Simulation summary

With DFT-r2SCAN, we obtain for Au₆PdSn (space group Amm2, #38) a Pd 4d orbital occupancy per atom of 9.5, a DOS-weighted average of E − E_F over occupied Pd 4d states of -2.45 eV, an Au 5d orbital occupancy per atom of 9.7, a DOS-weighted average of E − E_F over occupied Au 5d states of -4.44 eV, a Sn 5s orbital occupancy per atom of 1.6 and a DOS-weighted average of E − E_F over occupied Sn 5s states of -7.60 eV.

Calculations on CuC₂NH₂Br (space group P1̄, #2) with r2SCAN+rVV10 yield a H 1s orbital occupancy per atom of 0.6, a DOS-weighted average of E − E_VBM over occupied H 1s states of -7.43 eV, a Br 4p orbital occupancy per atom of 5.6 and a DOS-weighted average of E − E_VBM over occupied Br 4p states of -3.59 eV.